Simulation summary

Co1 Se3 Tl1 Zr1 (space group P2₁/m, #11) / r2SCAN+rVV10 / hole mass (along b) 1.2 m_e / hole mass (at 15° from the normal to the ab plane) 6.6 m_e / hole mass (at 15° from a) 16 m_e
Co1 Na2 O4 Pd1 (space group P2/m, #10) / r2SCAN+U / hole mass (along a) 1.2 m_e / hole mass (along b) 2.1 m_e / hole mass (normal to the ab plane) 24 m_e
Cu1 La2 S5 Sc1 (space group Pnma, #62) / DFT-r2SCAN / hole mass (along b) 1.1 m_e / hole mass (along c) 2.6 m_e / hole mass (along a) 4.9 m_e
Ag2 F8 Pu1 Sr1 (space group Pmmm, #47) / DFT-r2SCAN / hole mass (along b) 9.0 m_e / hole mass (along c) 9.5 m_e / hole mass (along a) 42 m_e
Ag1 Br2 Cl1 Cs4 (space group P2/m, #10) / r2SCAN+rVV10 / hole mass (along b) 1.2 m_e / hole mass (at 2° from [10−1]) 9.4 m_e
Br6 Hg1 Np1 Sr1 (space group P312, #149) / r2SCAN+rVV10 / hole mass (in the ab plane) 1.6 m_e / hole mass (along c) 1.0 m_e
Al1 Ca2 O5 Rh1 (space group Cmc2₁, #36) / DFT-r2SCAN / hole mass (along b) 2.8 m_e / hole mass (along a) 3.8 m_e / hole mass (along c) 4.4 m_e
H1 K1 O6 P1 V1 (space group Pbca, #61) / DFT-r2SCAN / hole mass (along b) 4.8 m_e / hole mass (along a) 13 m_e / hole mass (along c) 38 m_e
Na1 Sb1 Se1 Te1 (space group R3m, #160) / r2SCAN+rVV10 / hole mass (in the ab plane) 0.54 m_e / hole mass (along c) 1.7 m_e
As2 Ba1 O6 (space group P6₃/mcm, #193) / DFT-r2SCAN / hole mass (in the ab plane) 4.0 m_e / hole mass (along c) 2.6 m_e
Ca2 O1 P2 Ra2 (space group I4/mmm, #139) / r2SCAN+rVV10 / hole mass (in the ab plane) 0.32 m_e / hole mass (along c) 1.6 m_e
Mg2 N3 Ta1 (space group Cmc2₁, #36) / DFT-r2SCAN / hole mass (along c) 0.86 m_e / hole mass (along b) 3.1 m_e / hole mass (along a) 5.5 m_e